We ran r2SCAN+rVV10 on UTlO3Cl (space group No. 11) and found that its unit cell volume (Z = 2) is 240.6 Å³.

We ran r2SCAN+D4 on XA-type CoFe2Si and found that its conventional cell volume is 170.9 Å³ and its number of formula units Z is 4.

We ran r2SCAN+U on Mo3ScZnO8 (space group No. 9) and found that its unit cell volume (Z = 4) is 630.8 Å³.

We ran r2SCAN+rVV10+SOC on TaSnTiS6 (space group No. 8) and found that its unit cell volume (Z = 2) is 376.6 Å³ and its volume per atom is 20.92 Å³.

When VTi3C2N2 (space group No. 160) is calculated with PET-MAD-S 1.6 (machine-learned potential), the unit cell volume (hexagonal axes) is 230.8 Å³ and the number of atoms in the cell is 24.

When body-centered cubic Au is calculated with PET-MAD-S 1.6 (machine-learned potential), the volume of the unit cell (2 atoms) is 35.64 Å³.

We ran DFT (PBE) on TaZr2NbSi4 (space group Pmmm) and found that its volume of the unit cell is 136.2 Å³ and its number of atoms in the cell is 8.

We ran HSEsol on TaNi2 (space group Fd-3m) and found that its volume of the conventional unit cell is 294.8 Å³, its number of atoms in the cell is 24 and its volume per atom is 12.28 Å³.

We ran MACE-MPA-0 (machine-learned potential) on Mg2Li3 (space group No. 12) and found that its cell volume is 207.9 Å³, its number of formula units Z is 2 and its volume per atom is 20.79 Å³.

When Ge2SSe (space group No. 11) is calculated with rVV10, the unit cell volume is 378.4 Å³ and the number of atoms in the cell is 16.

We ran GAM on ZnCu2GeSe2STe (space group No. 1) and found that its volume of the unit cell is 194.7 Å³ and its number of formula units Z is 1.

We ran r2SCAN meta-GGA on Sn4PtPd3Ca2 (space group No. 115) and found that its unit cell volume (10 atoms) is 223.0 Å³.

When VTi5C3N3 (space group No. 156) is calculated with HSE06 hybrid DFT, the conventional cell volume (12 atoms) is 113.2 Å³.

When In3AlBr12 (space group No. 5) is calculated with r2SCAN+D3(BJ), the conventional cell volume is 969.5 Å³ and the number of atoms in the cell is 32.

When InAg2Sr3Ba3 (space group No. 189) is calculated with r2SCAN meta-GGA, the conventional cell volume (9 atoms) is 371.2 Å³.

When Zn2SiS2 (space group No. 156) is calculated with r2SCAN meta-GGA, the unit cell volume (20 atoms) is 395.0 Å³.

When SnNa2GeBr6 (space group No. 146) is calculated with DFT (PBEsol), the volume of the conventional unit cell (hexagonal axes) is 920.5 Å³ and the number of atoms in the cell is 30.

When Al2GaAs3 (space group No. 44) is calculated with GFN1-xTB (tight binding), the unit-cell volume is 269.2 Å³, the number of formula units Z is 2 and the volume per atom is 22.44 Å³.

When GdFeO3-type ZrBaS3 is calculated with r2SCAN+rVV10, the unit cell volume (20 atoms) is 486.4 Å³.

We ran DFT (PBEsol) on NpLi2Na2O5 (space group No. 8) and found that its unit cell volume is 231.2 Å³ and its number of formula units Z is 2.

When Mn5Si3O12 (space group Ia-3d) is calculated with AM05, the cell volume V is 1634 Å³ and the number of formula units Z is 8.

When PtAu (space group R-3m) is calculated with r2SCAN meta-GGA, the cell volume (hexagonal axes, 6 atoms) is 98.01 Å³ and the volume per atom is 16.34 Å³.

We ran optB86b-vdW on MgCdSSe (space group No. 156) and found that its cell volume V is 310.6 Å³, its number of formula units Z is 3 and its volume per atom is 25.88 Å³.

We ran r2SCAN meta-GGA on MgCN2 (space group No. 122) and found that its unit cell volume (32 atoms) is 441.3 Å³.

When Ta3ScO6 (space group No. 148) is calculated with r2SCAN meta-GGA, the volume of the unit cell (hexagonal axes) is 813.6 Å³ and the number of formula units Z is 6.

We ran r2SCAN+rVV10 on SiTeO5 (space group No. 62) and found that its cell volume V (Z = 4) is 336.0 Å³.

When ScCdMgLiTe4 (space group No. 5) is calculated with PET-OMat-S (machine-learned potential), the cell volume is 556.3 Å³ and the number of atoms in the cell is 16.

We ran GFN1-xTB (tight binding) on CSi3 (space group P-3m1) and found that its unit cell volume (8 atoms) is 130.3 Å³.

We ran r2SCAN meta-GGA on Zn16IrLa2 (space group No. 160) and found that its unit cell volume (hexagonal axes) is 925.1 Å³, its number of formula units Z is 3 and its volume per atom is 16.23 Å³.

We ran SOGGA11 on Ni2B (space group No. 140) and found that its conventional cell volume is 112.2 Å³ and its number of atoms in the cell is 12.

When Au2SrNaSb2 (space group No. 164) is calculated with r2SCAN+rVV10, the unit cell volume (6 atoms) is 160.0 Å³.

We ran SevenNet-l3i5 (machine-learned potential) on Zn3Pt2Sr (space group No. 191) and found that its conventional cell volume (Z = 1) is 114.9 Å³.